First-principles data

compound & space group & functional & result \\
\hline
Sr2Pd5Ga5 & Pmmm & r2SCAN meta-GGA & energy width ΔE of the hyperbolic window 0.00 eV; mean interband ε″ (800–2500 nm) 40 \\
HgTl2Te & R-3m & r2SCAN+rVV10 shifted to the HSE06 gap & static index of refraction (electronic only) 4.51; ion-clamped dielectric constant 20.3; real refractive index (589 nm) 5.63; long-wavelength birefringence 0.804; refractive-index anisotropy at 589 nm 1.017; direct absorption onset at α = 1 μm⁻¹ 1.28 eV \\